First-principles data

HSE06 hybrid DFT predicts that Mn₇Nb₆ (R3̄m, no. 166) has a unit-cell volume (hexagonal axes) of 533.5 Å³, a number of atoms in the cell of 39 and a volume per atom of 13.68 Å³.

r2SCAN meta-GGA gives alpha-MoSi2 (I4/mmm) a unit-cell volume (Z = 2) of 80.16 Å³.

HSE06 hybrid DFT predicts that zinc metatitanate (Pnma, no. 62) has a unit-cell volume (Z = 4) of 197.6 Å³ and a volume per atom of 9.878 Å³.

SevenNet-l3i5 (machine-learned potential) predicts that B2 CdSr has a unit-cell volume (2 atoms) of 67.88 Å³.

r2SCAN meta-GGA predicts that BaRuZnGa2 (P4/mmm) has a unit-cell volume (Z = 1) of 114.2 Å³.

GGA-PBEsol predicts that CuPt-ordered GaInSb₂ (R3m, no. 160) has a unit-cell volume (hexagonal axes, 12 atoms) of 378.9 Å³ and a volume per atom of 31.58 Å³.

r2SCAN+U+rVV10 predicts that TiSnO2 (P21) has a unit-cell volume (80 atoms) of 1312 Å³.

r2SCAN meta-GGA predicts that C₄CoY₃ (P1̄, no. 2) has a unit-cell volume of 115.5 Å³ and a number of atoms in the cell of 8.

r2SCAN meta-GGA predicts that Ac2HfO2N2 (I4/mmm) has a unit-cell volume (14 atoms) of 231.6 Å³ and a volume per atom of 16.54 Å³.

PET-OMat-S (machine-learned potential) predicts that AuCu5Sn6 (P-3m1) has a unit-cell volume (Z = 1) of 241.3 Å³.

r2SCAN meta-GGA gives AlNbO4 (Pbcn) a unit-cell volume (24 atoms) of 240.7 Å³.

r2SCAN meta-GGA gives B₆IrRe₂ (Cmcm, no. 63) a unit-cell volume (Z = 4) of 327.2 Å³ and a volume per atom of 9.090 Å³.

GGA-PBEsol gives AuGeZr₄ (I422, no. 97) a unit-cell volume of 240.5 Å³, a number of formula units Z of 2 and a volume per atom of 20.04 Å³.

PET-OMAD-S (machine-learned potential) gives Ag₂InO₅Ta (P4mm, no. 99) a unit-cell volume of 128.3 Å³ and a number of atoms in the cell of 9.

r2SCAN meta-GGA gives N₄TaTi₃ (R3̄m, no. 166) a unit-cell volume (hexagonal axes, 24 atoms) of 234.7 Å³.

r2SCAN+rVV10 predicts that GaK₂LiSb₂ (Ibam, no. 72) has a unit-cell volume (Z = 4) of 709.0 Å³ and a volume per atom of 29.54 Å³.

PET-OMat-S (machine-learned potential) gives O₅RuW (I4mm, no. 107) a unit-cell volume of 245.2 Å³ and a number of formula units Z of 2.

GGA-PBE gives CNi₃W (Pm3̄m, no. 221) a unit-cell volume (Z = 1) of 55.60 Å³.

r2SCAN+D3(BJ)-ATM predicts that cadmium bromide (P3m1, no. 156) has a unit-cell volume (9 atoms) of 263.0 Å³.

GGA-PBEsol gives AlNiZnZr (P3̄m1, no. 164) a unit-cell volume of 122.3 Å³ and a number of formula units Z of 2.

PET-MAD-S 1.6 (machine-learned potential) gives TlAlSe2 (I4/mcm) a unit-cell volume of 424.2 Å³, a number of formula units Z of 4 and a volume per atom of 26.52 Å³.

r2SCAN meta-GGA gives C₂NZr₈ (C2/m, no. 12) a unit-cell volume of 401.7 Å³ and a number of atoms in the cell of 22.

r2SCAN meta-GGA predicts that Al₃Pd₁₂V (P4/mmm, no. 123) has a unit-cell volume of 232.0 Å³ and a number of atoms in the cell of 16.

SCAN predicts that AsTe (Fm3̄m, no. 225) has a unit-cell volume (Z = 4) of 200.9 Å³ and a volume per atom of 25.11 Å³.